Calculated properties

r2SCAN meta-GGA run on Sr8PdAu2 in C2/m finished: bulk modulus K = 22 GPa